With r²SCAN, we obtain for amorphous W$_{64}$Mo$_{36}$ (remark: a learned potential made the glass; some cells are partly ordered; this method failed its lab check) a total thermal conductivity (600 K) of 13.2 W/(m K).

Calculations on amorphous Ni$_{50}$Ta$_{30}$B$_{20}$ with r²SCAN (remark: a learned potential made the glass; this method failed its lab check) yield a total thermal conductivity (600 K) of 8.72 W/(m K).

Calculations on amorphous Zr76Cu24 with r²SCAN (remark: a learned potential made the glass; this method failed its lab check) yield a total thermal conductivity (100 K) of 2.08 W/(m K), a total thermal conductivity (150 K) of 2.93 W/(m K), a total thermal conductivity (200 K) of 3.75 W/(m K), a total thermal conductivity (250 K) of 4.56 W/(m K), a total thermal conductivity (400 K) of 6.99 W/(m K) and a total thermal conductivity (500 K) of 8.63 W/(m K).

With r²SCAN, we obtain for amorphous Cu$_{43}$B$_{30}$Ni$_{16}$Zr$_{11}$ (remark: a learned potential made the glass; this method failed its lab check) a total thermal conductivity (600 K) of 9.47 W/(m K).